Computed values

| Crystal | Symmetry | Theory | Result |
|---|---|---|---|
| NOZr3 | R-3 | r2SCAN meta-GGA | phonon-limited resistivity at 300 K along the best direction in r2SCAN 54.20 μΩ cm |
| I2O5W2 | C2/c | r2SCANh | computed least direct gap 1.08 eV; computed band gap with spin-orbit coupling 0.78 eV; density 6.35 g/cm³; energy above competing phases 13 meV/atom |